DFT results

monoclinic AgAuTe₂S₂ [P2/c] by r²SCAN+rVV10 → shear modulus μ 18.6 GPa, E-modulus 48.8 GPa, Poisson coefficient 0.31, density ρ 7.09 g/cc, K 40.7 GPa, universal elastic anisotropy (AU) 0.97
MnRh4 [I4/m], (231) surface by r2SCAN → surface formation energy 2.31 J/m²
tetragonal La₂MnZnN [P4/mmm] by HSE06 → average volume per atom 21.7 A^3/atom
Ba2CaMg3 [P4/mmm] by r2SCAN → resistivity × MFP, worst axis 23.7 ×10⁻¹⁶ Ω m²